We ran r2SCAN+rVV10 on ScLa2K3Te6 (No. 12) and found that its mean Bader basin volume (K) is 22.6 Å³, its mean Bader basin volume (La) is 23.6 Å³, its mean Bader basin volume (Sc) is 12.5 Å³ and its mean Bader basin volume (Te) is 51.4 Å³.

When a (110)-oriented NiCs2Te2 surface (No. 65) (no spin) is calculated with r2SCAN+rVV10, the surface ionization energy is 2.77 eV.

When the (010) surface of La2ZnIrO6 (P21/c) (8.6 Å film) is calculated with HSE12s (remark: doubtful: this k-mesh is coarse for a metal), the surface electron affinity is 3.65 eV.

We ran r2SCAN+U on 3R-AgNiO2 (R-3m) and found that its formation energy is -0.76 eV per atom.

When AlVO3 (P-1) is calculated with r2SCAN+U, the field gradient Vzz (Al) is 0.65 ×10²¹ V/m², the field gradient's asymmetry (Al) is 0.37, the quadrupole coupling size (Al) is 2.31 MHz, the highest NQR line (Al) is 0.676 MHz, the field gradient Vzz (V) is 7.24 ×10²¹ V/m² and the field gradient's asymmetry (V) is 0.64.

When Rh2MoTi3 (No. 123) is calculated with r²SCAN, the volume is 15.0 Å³ per atom.

When Al4CuPdY2 (No. 38) is calculated with GGA-PBEsol, the lowest optical phonon at the zone centre (negative if imaginary) is 108.7 cm⁻¹, the electron-phonon coupling constant λ is 0.217 and the electrons' mean free path at 300 K is 10.83 nm.

We ran r2SCAN with HSE06 band edges on a substitutional F impurity at the O site (F_O) in Al4BaO7 (No. 62) (site 4c at 0.34 0.25 0.71, in the growth that favours it most) (remark: further charges may be stable) and found that its formation energy with Fermi level in mid gap is -0.64 eV.

We ran r2SCAN+rVV10 on cubic TaN(100)/cubic SrSe(100) (remark: this method failed a lab check: work of separation) and found that its work of separation is 0.741 J/m².

We ran r2SCAN+rVV10 with HSE06 band edges on I4/mmm RbAgO(100) on F-43m ZnSe(110) and found that its valence offset (film less substrate) is -0.274 eV and its conduction offset (film less substrate) is 0.265 eV.

When Ru4YSb12 (No. 204) is calculated with r²SCAN, the interband ε2 (3 eV) is 24 and the interband ε2 (5 eV) is 12.

We ran r2SCAN+rVV10 shifted to the HSE06 gap on PuCu2K2Se4 (No. 12) and found that its refractive index at 589 nm (at 10° from a) is 1.99, its refractive index at 589 nm (at 14° from c) is 2.53 and its refractive index at 589 nm (at 11° from b) is 2.62.

We ran r2SCAN+rVV10 on ZrNI (No. 166) (at 600 K) and found that its frequency below which heat is carried (50%) is 59 cm-1 and its frequency below which heat is carried (90%) is 145 cm-1.

We ran r2SCAN + SOC on Na3CoN6O12 (No. 148) and found that its r2SCAN gap with the coupling is 2.84 eV.

When ZnRhFeV (No. 216) is calculated with r²SCAN, the electrons per atom (filled shells, V 3d) is 3.9, the band centre from the Fermi level (filled shells, V 3d) is -2.08 eV, the electrons per atom (filled shells, Fe 3d) is 6.9, the band centre from the Fermi level (filled shells, Fe 3d) is -2.16 eV, the electrons per atom (filled shells, Rh 4d) is 8.4 and the band centre from the Fermi level (filled shells, Rh 4d) is -3.20 eV.

We ran Hartree-Fock on NiGeO3 (No. 155) (R32 order with 75% unlike pairs) and found that its largest spin moment on one atom is 1.890 μB.

When an a-Ta2Ti2O9 gate dielectric on 4H-SiC is calculated with r2SCAN with hybrid band edges (remark: a learned potential made the glass; this method failed a lab check: barrier for electrons), the electron barrier is -0.0610 eV.

We ran r²SCAN on MgCaPH (No. 166) and found that its lowest optical phonon at the zone centre (negative if imaginary) is 126.5 cm⁻¹.

We ran HSE on LaI2F (No. 160) and found that its computed least direct gap is 3.71 eV, its computed band gap with spin-orbit coupling is 3.35 eV and its computed least direct gap with spin-orbit coupling is 3.35 eV.

When Al2Cu3Ca (No. 65) is calculated with r²SCAN, the states at the Fermi level is 0.37 per eV per atom.

When Ir5Fe (No. 123) is calculated with r²SCAN, the nearest neighbours (Fe–Ir) is 2.62 Å and the nearest neighbours (Ir–Ir) is 2.72 Å.

We ran HSE on VNb3O10 (No. 1) and found that its computed band gap is 3.93 eV.

We ran r²SCAN on HgCd2S2Te (No. 119) and found that its hole mass (harmonic mean over directions) is 0.180 m_e.

When Ir4Cu3CaO12 (No. 204) is calculated with r²SCAN, the computed band gap with spin-orbit coupling is 0.00 eV.